DFT results

Si5GeP8 (space group Cc, No. 9) by GGA-PBE -> volume of the conventional unit cell 1169 Å³, number of formula units Z 4
Sn4NiCa (space group Cmcm, No. 63) by r²SCAN -> volume of the conventional unit cell (Z = 4) 574.8 Å³
Li4PCl (space group R-3m, No. 166) by LDA -> volume of the conventional unit cell (hexagonal axes, Z = 3) 308.3 Å³
VBeRbO4 (space group Pna2_1, No. 33) by r²SCAN -> volume of the conventional unit cell (28 atoms) 415.0 Å³, volume per atom 14.82 Å³
Al2Ga3N3As2 (space group Cm, No. 8) by GGA-PBEsol -> volume of the conventional unit cell 296.2 Å³, number of atoms in the cell 20, volume per atom 14.81 Å³
Tl3Sr5 (space group I4/mcm, No. 140) by r²SCAN -> volume of the conventional unit cell (Z = 4) 1259 Å³
Ga3NAs2 (space group Cm, No. 8) by PET-OMAD-S (machine-learned potential) -> volume of the conventional unit cell 439.0 Å³, number of formula units Z 4
BaSrMgAs2 (space group Cmc21) by LDA -> volume of the conventional unit cell 579.8 Å³, number of atoms in the cell 20, volume per atom 28.99 Å³
corundum-type indium sesquioxide by PET-MAD-S 1.6 (machine-learned potential) -> volume of the conventional unit cell (hexagonal axes, 30 atoms) 382.1 Å³
L12 FeNi3 by r²SCAN -> volume of the conventional unit cell 43.36 Å³, number of atoms in the cell 4, volume per atom 10.84 Å³
TiLuSi (space group P4/nmm, No. 129) by r²SCAN -> volume of the conventional unit cell 116.6 Å³, number of atoms in the cell 6
W2S3Te (space group Pm) by optPBE-vdW -> volume of the conventional unit cell 126.6 Å³, number of formula units Z 1